Computed values

intermetallic Ca3Co4Ga2 [C2/m, no. 12], (001) surface plane, 7.7 Å thick film by PBEsol+DMFT → Sommerfeld parameter γ 170.01 mJ/(mol K²)
intermetallic WV4 [I4/m, no. 87] by PBEsol+DMFT → Sommerfeld parameter γ 20.220 mJ/(mol K²)
intermetallic Co3CuAl4 [Pmmm, no. 47], in the Rh3CuAl4 lattice by PBEsol+DMFT → Sommerfeld parameter γ 29.200 mJ/(mol K²)
intermetallic CoPt2Zn [P4mm, no. 99] by PBEsol+DMFT → Sommerfeld parameter γ 56.28 mJ/(mol K²)
A15 V3Au by PBEsol+DMFT → Sommerfeld parameter γ 38.200 mJ/(mol K²)
intermetallic Co4Ni [I4/m, no. 87], (110) surface plane, 7.7 Å thick film by PBEsol+DMFT → Sommerfeld parameter γ 124.45 mJ/(mol K²)
cesium titanium selenide CsTiSe2 [C2/c, no. 15], (100)-plane biaxial strain: -3%, cell clamped out of plane by PBEsol+DMFT → Sommerfeld parameter γ 20.536 mJ/(mol K²)
intermetallic Ta4Ni3 [P6/mmm, no. 191] by PBEsol+DMFT → Sommerfeld parameter γ 16.548 mJ/(mol K²)
YRuIr [Imma], -3.6% biaxial strain in the (001) plane by PBEsol+DMFT → Sommerfeld parameter γ 8.523 mJ/(mol K²)
intermetallic TiFe4Zn [F-43m, no. 216], (110)-plane biaxial strain: +1.6%, cell clamped out of plane by PBEsol+DMFT → Sommerfeld parameter γ 78.90 mJ/(mol K²)
intermetallic Cu8Co [I4/mmm, no. 139] by PBEsol+DMFT → Sommerfeld parameter γ 48.402 mJ/(mol K²)
lanthanum cobalt silicide LaCoSi [P4/nmm, no. 129] by PBEsol+DMFT → Sommerfeld parameter γ 9.171 mJ/(mol K²)
ruthenium iridium oxide Ru2IrO6, (0001) slab, ~8 Å thick ({111} of the parent cubic lattice), outermost O replaced by Se by PBEsol+DMFT → Sommerfeld parameter γ 76.662 mJ/(mol K²)
Cr3Si-type trimolybdenum silicide (Mo3Si) by PBEsol+DMFT → Sommerfeld parameter γ 5.184 mJ/(mol K²)
copper gallium sulfide CuGa2S4 [P-3m1, no. 164], in the CrGa2S4 lattice by PBEsol+DMFT → Sommerfeld parameter γ 7.105 mJ/(mol K²)
intermetallic Ti2ZnSn [P4/mmm, no. 123] by PBEsol+DMFT → Sommerfeld parameter γ 13.528 mJ/(mol K²)
B1 Fe6 Si2 [P-62m, no. 189], +3% equibiaxial strain in (0001) by PBEsol+DMFT → Sommerfeld parameter γ 168.21 mJ/(mol K²)
Ti3GaN2 [P63/mmc] by PBEsol+DMFT → Sommerfeld parameter γ 12.684 mJ/(mol K²)
C5 Si4 V1 [R3m, no. 160] by PBEsol+DMFT → Sommerfeld parameter γ 12.67 mJ/(mol K²)
tantalum nickel telluride TaNiTe5 [Cmcm, no. 63] by PBEsol+DMFT → Sommerfeld parameter γ 4.333 mJ/(mol K²)
intermetallic RhCo2Ni2Al5 [P4/mmm, no. 123], (101) surface plane, 5.6 Å thick film by PBEsol+DMFT → Sommerfeld parameter γ 49.21 mJ/(mol K²)
MnB4 (manganese tetraboride) [Pnnm, no. 58], uniaxial [001] strain of -0.75% by PBEsol+DMFT → Sommerfeld parameter γ 8.320 mJ/(mol K²)
Ba2YMoO6 [Fm-3m] by PBEsol+DMFT → Sommerfeld parameter γ 23.34 mJ/(mol K²)
VSnSe3Te [C2/m], on the lattice of VPtSe3Te by PBEsol+DMFT → Sommerfeld parameter γ 18.726 mJ/(mol K²)